* GaZr6N3 (P21/m): r2SCAN total magnetic moment per formula unit 0.00 μB